With r2SCAN, we obtain for Ac3Pt7Cu2 (R-3m) an a* minus b* in the CIE L*a*b* colour space of -5.8.